Computed values

With r2SCAN meta-GGA, we obtain for hexagonal Au3Ga6Y2 [P-62m] an E_hull of 20 meV per atom, an E_coh of 3.82 eV per atom, a DOS(EF) of 0.36 per eV per atom, a Sommerfeld constant without mass enhancement of 9.3 mJ/(mol K²), a mass per unit volume of 9.13 g/cm³ and a formation energy with SOC of -0.609 eV per atom.